Crystal, Symmetry, Case, Theory, Result
M-type lutetium tantalate, "C2/c, no. 15", oxygen interstitial, hybrid DFT (HSE06), transition level above valence band (+2/0) 0.77 eV; transition level below conduction band (+2/0) 4.95 eV; transition level above valence band (0/-2) 2.90 eV; transition level below conduction band (0/-2) 2.82 eV
Sr2AlMoO6, I4/mmm, "(101) surface, ending in half a plane of Al over SrO3", r2SCAN+U, filled surface states above valence top 0.26 eV; tensile surface stress averaged over directions -1.2 N/m